- Ti4Ru8Sn3Ge [Pm-3m]: PBEsol energy of mixing from TiRu2Ge and TiRu2Sn in the Fm-3m structure 9.590 meV/atom